Calculated properties

Q: What does N12 give for tetragonal TaRhAu (I4mm)?
A: The electronic DOS in a window of about ±0.2 eV centered on the Fermi energy is 0.581 states/eV per atom and the Fermi-surface average of vF is 3.621 10⁵ m/s.

Q: What does hybrid DFT (HSE06) give for La3Te4 (I-43d) (remark: doubtful: it includes the strain energy of another functional's geometry)?
A: The ΔEf is -1.83 eV atom⁻¹.